Computed values

Q: What does DFT (r2SCAN) give for orthorhombic MnCoPtNi in Pmmm (remark: another spin order may be lower)?
A: The total spin moment is 6.79 μB/formula unit.

Task: estimate the DFT (r2SCAN) result for α-gallia in R-3c.
Answer: net magnetic moment 0.00 μB/formula unit

Task: estimate the HSE06+D3 result for tetragonal AgCuAl2Te4 in P-4m2.
Answer: magnetic moment 0.00 μB/formula unit

Task: estimate the DFT (r2SCAN) result for hexagonal PbF2 (lead difluoride) in P-62m.
Answer: total magnetic moment per formula unit 0.00 μB

Q: What does DFT (r2SCAN) give for triclinic GaAl3Se6 in P1?
A: The total magnetic moment per formula unit is 0.00 μB.

Q: What does r²SCAN+rVV10 give for AlTi4Ge2AsO16 in Pmma?
A: The net magnetic moment is 0.00 μB per formula unit.

Q: What does DFT (r2SCAN) give for hexagonal ZrTi2 in P6/mmm?
A: The total magnetic moment is 0.00 μB per formula unit.

Task: estimate the AM05 result for tetragonal Fe13Co3 in P4/mmm.
Answer: total spin moment 35.77 μB per formula unit